DFT results

When CsLiSbCl6 (#149) is calculated with r2SCAN+rVV10, the enthalpy of formation is -1.52 eV/atom.